PBEsol+DMFT gives AlCoCuRu [P4mm] an electronic heat capacity coefficient γ of 19.100 mJ/(mol K²).
PBEsol+DMFT gives rutile vanadium dioxide (VO2) an electronic heat capacity coefficient γ of 21.201 mJ/(mol K²).
PBEsol+DMFT gives CoIrMgSn [F-43m] (+1.5% isotropic strain within the (110) plane) an electronic heat capacity coefficient γ of 12.276 mJ/(mol K²).
PBEsol+DMFT predicts that Co2Cu2Ru3 [C2/m] has an electronic heat capacity coefficient γ of 36.911 mJ/(mol K²).
PBEsol+DMFT predicts that HfTiSb [P-62m] has an electronic heat capacity coefficient γ of 8.616 mJ/(mol K²).
PBEsol+DMFT predicts that Ni2Pt5 [I4/mmm] (+1.5% uniaxial deformation along [110]) has an electronic heat capacity coefficient γ of 41.055 mJ/(mol K²).
PBEsol+DMFT gives CrOsTa2 [P4/mmm] an electronic heat capacity coefficient γ of 4.260 mJ/(mol K²).
PBEsol+DMFT predicts that Ag3AuPd4V4 [C2] has an electronic heat capacity coefficient γ of 41.71 mJ/(mol K²).
PBEsol+DMFT predicts that FeLaSi2 [C2/m] has an electronic heat capacity coefficient γ of 11.472 mJ/(mol K²).
PBEsol+DMFT gives ZrNbCO [P4/mmm] (on the lattice of ZrNbCN) an electronic heat capacity coefficient γ of 3.856 mJ/(mol K²).
PBEsol+DMFT predicts that Co6Si5Ti [Cmmm] (P = 6 GPa) has an electronic heat capacity coefficient γ of 26.41 mJ/(mol K²).
PBEsol+DMFT gives a sheet of Ti2VSe6 [C2/m] (2 layers) an electronic heat capacity coefficient γ of 27.648 mJ/(mol K²).